Calculated properties

crystal  space group  method  distance to the convex hull [meV atom⁻¹]  cohesion energy [eV per atom]  DOS at EF [per eV per atom]  bare electronic specific heat coefficient γ [mJ/(mol K²)]  volumetric mass density [g/cm^3]
Mg₃NiCu₂  Cmmm  r2SCAN  62  2.99  0.37  5.28  4.88
Rb3Cd2O4  C2/m  r2SCAN  101  2.88  0.43  9.00  4.70